Within HSE06+D3, Na2Se (space group P63/mmc) is found to have a unit cell volume of 146.6 Å³, a number of formula units Z of 2 and a volume per atom of 24.43 Å³.

Sr3TaO6 (space group #14) was studied in r2SCAN+rVV10, where its unit cell volume equals 301.4 Å³, its number of atoms in the cell equals 20 and its volume per atom equals 15.07 Å³.